Computed values

formula & space group & functional & unit-cell volume (Z = 2) [Å³] & volume per atom [Å³] \\
\hline
Ca$_{3}$Al$_{2}$Si$_{4}$ & C2/m & r²SCAN & 383.6 & 21.31 \\